Simulation summary

O6Sn2Ti in P42/mnm; r2SCAN; rms displacement of Ti along c at 298 K: 0.056 Å; u_rms of Ti perpendicular to c at 298 K: 0.067 Å; rms displacement of Sn along c at 298 K: 0.049 Å; u_rms of Sn perpendicular to c at 298 K: 0.058 Å; rms displacement of O along c at 298 K: 0.064 Å; u_rms of O perpendicular to c at 298 K: 0.076 Å
LaTe3Y in Cmcm; r2SCAN; lattice thermal conductivity along the most conductive direction at 300 K (BTE, r2SCAN): 1.58 W/m-K; increase in κ_L from natural abundance to isotopically pure at 300 K in r2SCAN: 0.77 %
In3S2Sb in Pmn21; r²SCAN+rVV10; crystallographic density D_x: 5.98 g cm⁻³
alpha-thallium tellurite in Pban; r²SCAN+rVV10; number of electrons in occupied 6s states per Tl atom: 1.7; occupied Tl 6s band center relative to the valence band maximum: -3.50 eV; number of electrons in occupied 6p states per Tl atom: 0.8; occupied Tl 6p band center relative to the valence band maximum: -3.28 eV; number of electrons in occupied 5s states per Te atom: 1.3; occupied Te 5s band center relative to the valence band maximum: -8.73 eV